Simulation summary

When a random solid solution of Ta0.222Mo0.778Si2 (P6_222) is calculated with DFT (r2SCAN), the ΔE_f is -0.4 eV per atom.
When triclinic Mg2Au4Se5S3 (P1) is calculated with optPBE-vdW (remark: doubtful: it includes the strain energy of another functional's geometry), the ΔE_f is -0.4 eV per atom.
We ran DFT (r2SCAN) on tetragonal Ce2CuO2Se2 (P4_2/nmc) and found that its ΔE_f is -2.5 eV per atom.
When Mo2IrPt (Pmmm) is calculated with DFT (r2SCAN), the ΔE_f is -0.3 eV per atom.
We ran r2SCAN+U on a random solid solution of V0.25Cr0.75O2 (Pmma) (remark: The cell didn't keep the structure that is given, since the atoms of one kind of site moved 0.10 Å together, so its values are those of a distorted form) and found that its ΔE_f is -2.2 eV per atom.
We ran PET-OMat-S (machine-learned potential) on monoclinic Mg2Zn3SSe4 (Cm) and found that its ΔE_f is -0.9 eV per atom.
We ran r2SCAN+U+rVV10 on cubic Cs2WBr6 (Fm-3m) and found that its ΔE_f is -1.4 eV per atom. Experiment gives it a formation enthalpy of -1132 kJ/mol, or -1.304 eV/atom (single crystal, 298 K).
When GaBiS2 (C2/c) is calculated with DFT (PBEsol), the ΔE_f is -0.5 eV per atom.
We ran DFT (r2SCAN) on tetragonal Lu5Si3O (I4/mcm) and found that its ΔE_f is -1.3 eV per atom.
When orthorhombic Bi3InS6 (Cmc2_1) is calculated with r2SCAN+rVV10, the ΔE_f is -0.5 eV per atom.
We ran r2SCAN+rVV10 on hexagonal Sc5P3 (P6_3/mcm) and found that its ΔE_f is -1.3 eV per atom.
We ran hybrid DFT (HSE06) on orthorhombic RbTaO3 (Cmmm) and found that its ΔE_f is -2.7 eV per atom.